PET-MAD-S 1.6 (machine-learned potential) predicts that IrMo₄Pt₃ (Pmm2) has a conventional cell volume of 120.2 Å³, a number of atoms in the cell of 8 and a volume per atom of 15.02 Å³. r2SCAN+rVV10 predicts that Au₂La₆NO (P2₁/c) has a conventional cell volume (20 atoms) of 504.8 Å³.